First-principles data

Q: What does r2SCAN with HSE06 band edges give for the V_{Ba} defect in BaGeTeO6 (space group P312, no. 149)?
A: The zero phonon line (electron capture at charge -1) is 3.08 eV, the relaxation energy (electron capture at charge -1) is 1.70 eV, the mean phonon energy (electron capture at charge -1) is 64 meV, the lower bound on the Huang Rhys factor (electron capture at charge -1) is 26.6, the classical barrier to nonradiative capture (electron capture at charge -1) is 0.28 eV and the emission peak if radiative (electron capture at charge -1) is 1.38 eV.

Task: estimate the r²SCAN result for Sc6Se5S (space group C2/m, no. 12).
Answer: elastic constant (C11) 148 GPa, elastic constant (C12) 47.6 GPa, elastic constant (C13) 57.7 GPa, elastic constant (C22) 146 GPa, elastic constant (C23) 56.0 GPa and elastic constant (C33) 142 GPa

Q: What does GGA-PBEsol give for Sc5Bi4Te (space group I4/m, no. 87)?
A: The bulk modulus is 66 GPa.

Q: What does HSE06 give for Tl2FeCl2F2 (space group C2/m, no. 12)?
A: The calculated band gap is 3.38 eV.